compound  space group  case  functional  remark  result  observed
Mg2CdZnSe4  Cm  (010) surface, 8.3 Å film  HISS  -  surface ionization energy 6.99 eV  -
MoVPt2Se8  P2  sheet, 1 layer  HSE06  doubtful: this k-mesh is coarse for a metal  surface ionization energy 5.57 eV  -
KTlCl2  Fm-3m  (110) surface, 10.6 Å film  WC  -  surface ionization energy 5.63 eV  -
Bi3GaO6  Cmc21  (130) surface, O termination above Bi2O, from the bulk band edges  HSE06  -  surface ionization energy 6.03 eV  -
GaAlP2  P-4m2  (100) surface, AlP termination above GaP, from the bulk band edges  r2SCAN  -  surface ionization energy 5.65 eV  -
Sr6MgTh6F30  R-3  (3-1-21) surface  r2SCAN+rVV10  -  surface ionization energy 2.65 eV  -
Sr2PdO4  Pbam  (010) surface, 9.8 Å film  HSE06  -  surface ionization energy 4.82 eV  -
HoVO4  I41/amd  (100) surface, ending in O over HoVO2, from the bulk band edges  HSE06  4f levels left out  surface ionization energy 8.76 eV  -
rock salt barium oxide  -  (100) surface, BaO termination above BaO, from the bulk band edges  r2SCAN  -  surface ionization energy 3.11 eV  BaO (Fm-3m): surface ionisation energy 5 eV (photoemission threshold)
Cu2In2Se3S  C2  (001) surface, Cu termination above Se, from the bulk band edges  r2SCAN  -  surface ionization energy 5.06 eV  -
SrLaO2(O2)  Cm  (100) surface, ending in O over Sr, from the bulk band edges  r2SCAN  -  surface ionization energy 3.67 eV  -
CuF3 (copper(III) fluoride)  C2/m  2D form, 2 layers  r2SCAN+D3(BJ)  -  surface ionization energy 10.16 eV  -
CuGaTeS  Cc  (110) surface, Te termination above Ga, from the bulk band edges  r2SCAN  -  surface ionization energy 4.91 eV  -
AlGeP  P3m1  (10-11) surface, ending in Al over P, from the bulk band edges  r2SCAN  -  surface ionization energy 5.54 eV  -
GaAl(BO3)2  R-3  (10-11) surface, ending in half a plane of Ga over O, from the bulk band edges  r2SCAN  -  surface ionization energy 9.17 eV  -
LuMoO4Cl  P-1  (001) surface, 13.0 Å film  HISS+SOC  -  surface ionization energy 9.53 eV  -
GaSe  Iba2  (010) surface  r2SCAN+rVV10  -  surface ionization energy 5.49 eV  GaSe (phase not stated): surface ionisation energy 5.4 eV
Ba2Si (dibarium silicide)  Pnma  (100) surface, Ba termination above Ba and 2 Si, from the bulk band edges  HSE06  The ionisation energy lies outside the usual range, so it may be wrong  surface ionization energy 1.84 eV  -
La3InSe6  Cmc21  (110) surface  r2SCAN+rVV10  -  surface ionization energy 5.12 eV  -
C30H28Co2N6O10  P-1  (100) surface, H (out of CH2) termination above HO (out of C2H3O), O, H (out of CoHO), CoO (out of CoHO), CH, H, CHNO, CN, CH, C2H2 (out of C2H3O), C, C, CHNO, CH2, CH (out of CH2) and 2 C, from the bulk band edges  r2SCAN+rVV10  -  surface ionization energy 4.71 eV  -
BaCdOS  -  (11-20) film, about 8 Å thick (on the ordered crystal's own axes), with Pb for the outermost Ba  SG4  -  ionization potential 5.40 eV  -
In2TeS4  I4/m  (100) surface, 2 S termination above In2Te, from the bulk band edges  HSE06  -  surface ionization energy 6.82 eV  -
YScIn2N4  P4mm  (110) surface, 4.7 Å film  r2SCAN  -  surface ionization energy 3.85 eV  -
Co2B2O5 (cobalt pyroborate)  P-1  (10-1) surface, O termination above CoB, from the bulk band edges  r2SCAN+U  -  surface ionization energy 6.06 eV  -